Calculated properties

compound, symmetry, theory, result, lab value
Ca2SnO4, No. 55, r2SCAN meta-GGA, band gap's slope at 300 K -0.87 meV/K; band gap's zero point shift -506 meV; band gap's shift at 300 K -642 meV; band gap's change from 0 to 300 K -136 meV; mean electronic permittivity 3.70, -
alpha-Si3N4, -, r2SCAN meta-GGA, band gap's slope at 300 K -0.40 meV/K; band gap's zero point shift -533 meV; band gap's shift at 300 K -587 meV; band gap's change from 0 to 300 K -54 meV; mean electronic permittivity 4.00, Si3N4 (phase not stated): electronic permittivity 4
cubic ZnTe, -, r2SCAN meta-GGA, band gap's slope at 300 K (by thermal expansion) -0.13 meV/K; band gap's zero point shift (by thermal expansion) -20 meV; band gap's shift at 300 K (by thermal expansion) -45 meV, -
AgCd2GaSe2S2, No. 8, r2SCAN meta-GGA, band gap's slope at 300 K (by thermal expansion) -0.02 meV/K; band gap's zero point shift (by thermal expansion) -6 meV; band gap's shift at 300 K (by thermal expansion) -9 meV, -
PbTi2O6, No. 12, r2SCAN meta-GGA, band gap's slope at 300 K (by vibrations at a fixed lattice) -0.24 meV/K; band gap's zero point shift (by vibrations at a fixed lattice) -297 meV; band gap's shift at 300 K (by vibrations at a fixed lattice) -329 meV, -